Calculated properties

SnZn₅Y₂ in Cmcm
functional: r2SCAN
4d-projected electron count per Y site in the occupied bands: 2.6
mean energy of the filled yttrium 4d states measured from the Fermi level: -2.10 eV
3d-projected electron count per Zn site in the occupied bands: 10
mean energy of the filled zinc 3d states measured from the Fermi level: -7.46 eV
5s-projected electron count per Sn site in the occupied bands: 1.4
mean energy of the filled tin 5s states measured from the Fermi level: -7.84 eV